With r2SCANh, we obtain for monoclinic KBa$_{2}$BiO (C2/m) a calculated band gap of 0.89 eV.

With HSE, we obtain for orthorhombic Ba$_{4}$AgAuO$_{6}$ (Cmcm) (under an applied pressure of 10 GPa) a calculated band gap of 2.83 eV.

With HSE, we obtain for cubic Rb$_{2}$SrOsO$_{6}$ (Fm$\bar{3}$m) a calculated band gap of 2.18 eV.

Calculations on tetragonal CuAgHgSnS$_{4}$ (I$\bar{4}$) with r²SCAN yield a volume of 22.9 Å³ per atom.